First-principles data

We ran PBE on HfMn6Ga2Ge4 (P6/mmm) and found that its unit-cell volume is 184.1 Å³ and its number of atoms in the cell is 13.
When strontium stannate (SrSnO3) (Imma, #74) is calculated with SevenNet-l3i5 (machine-learned potential), the unit-cell volume is 275.7 Å³, the number of atoms in the cell is 20 and the volume per atom is 13.79 Å³.
We ran r²SCAN+rVV10 on Hg2InSe3I (C2/m, #12) and found that its unit-cell volume (Z = 4) is 803.3 Å³.
When Mo19Si5 (Pmmm, #47) is calculated with r2SCAN, the unit-cell volume is 355.4 Å³, the number of atoms in the cell is 24 and the volume per atom is 14.81 Å³.
When Ca2LaSe3 (Immm, #71) is calculated with r²SCAN+SOC, the unit-cell volume (Z = 2) is 322.9 Å³.
We ran r²SCAN+D4 on β-gallium selenide and found that its unit-cell volume is 197.0 Å³ and its number of formula units Z is 4.
We ran r2SCAN on SrNiCoSn2 (P4/nmm, #129) and found that its unit-cell volume (10 atoms) is 206.3 Å³ and its volume per atom is 20.63 Å³.
We ran r2SCAN on Tl2AgPu3O12 (C2/m, #12) and found that its unit-cell volume is 601.6 Å³ and its number of atoms in the cell is 36.
We ran MACE-MPA-0 (machine-learned potential) on BaZn2SiGeO7 (P21/m, #11) and found that its unit-cell volume is 364.4 Å³ and its number of formula units Z is 2.
When Ca2GaSb (Amm2, #38) is calculated with PBEsol, the unit-cell volume (8 atoms) is 215.9 Å³.
We ran r²SCAN+rVV10 on Ba2Sr3Pd (Immm, #71) and found that its unit-cell volume (Z = 2) is 597.7 Å³ and its volume per atom is 49.80 Å³.
When BaCuGa2Si (Imm2) is calculated with r2SCAN, the unit-cell volume is 204.8 Å³ and the number of formula units Z is 2.
We ran r²SCAN+rVV10 on BaSi (Cmcm) and found that its unit-cell volume is 248.7 Å³ and its number of atoms in the cell is 8.
We ran r²SCAN+rVV10 on CuHg3AlO5 (P21, #4) and found that its unit-cell volume (40 atoms) is 548.0 Å³.
When BaBiCl5 (C2/c, #15) is calculated with HSEsol, the unit-cell volume (Z = 4) is 992.6 Å³ and the volume per atom is 35.45 Å³.
When Hf4N2O5 (I4cm) is calculated with HISS, the unit-cell volume (Z = 8) is 1019 Å³.
We ran SG4 on AlW8 (I4/mmm) and found that its unit-cell volume is 281.1 Å³ and its number of formula units Z is 2.
When Sr2Cu2MgO2Se2 (I4/mmm, #139) is calculated with MACE-MPA-0+D3(BJ) (machine-learned potential), the unit-cell volume (Z = 2) is 294.3 Å³.
When Y2ZrN2 (R-3m, #166) is calculated with r²SCAN+D3(BJ), the unit-cell volume (hexagonal axes) is 251.7 Å³ and the number of formula units Z is 3.
We ran r2SCAN on SrCa5 (Cm, #8) and found that its unit-cell volume is 545.5 Å³ and its number of formula units Z is 2.
We ran r²SCAN+rVV10 on PtBi2 (P31m) and found that its unit-cell volume is 234.0 Å³ and its number of formula units Z is 3.
We ran HSEsol on Fe7Ga (I4/mmm) (remark: doubtful) and found that its unit-cell volume is 194.5 Å³ and its number of atoms in the cell is 16.
When In2Ga3NAs4 (R3m) is calculated with SOGGA, the unit-cell volume (hexagonal axes) is 657.9 Å³ and the number of formula units Z is 3.
We ran PBE on GaAlAs2 (P3m1, #156) and found that its unit-cell volume is 189.1 Å³ and its number of formula units Z is 2.
We ran LDA on TiWCN (R3m, #160) and found that its unit-cell volume (hexagonal axes) is 116.8 Å³ and its number of formula units Z is 3.
When CsRb2LiO2 (Pnnm) is calculated with r²SCAN+rVV10, the unit-cell volume (12 atoms) is 279.5 Å³.
We ran r2SCAN on Li2PdO2 (Immm) and found that its unit-cell volume (Z = 2) is 103.0 Å³.
When barium zinc germanate (BaZnGeO4) (P63, #173) is calculated with r²SCAN+rVV10, the unit-cell volume (Z = 6) is 651.4 Å³ and the volume per atom is 15.51 Å³.
We ran PBE on AlGa3Sb2Bi2 (C2, #5) and found that its unit-cell volume is 507.7 Å³ and its number of atoms in the cell is 16.
We ran MACE-MPA-0 (machine-learned potential) on RuCoPtSi6 (I4mm, #107) and found that its unit-cell volume is 265.1 Å³ and its number of atoms in the cell is 18.
We ran r2SCAN on L12 CrNi3 (Pm-3m) and found that its unit-cell volume is 43.92 Å³ and its number of atoms in the cell is 4.
We ran GFN1-xTB (tight binding) on InGa2Al2AsP4 (Cm, #8) and found that its unit-cell volume is 452.3 Å³ and its number of atoms in the cell is 20.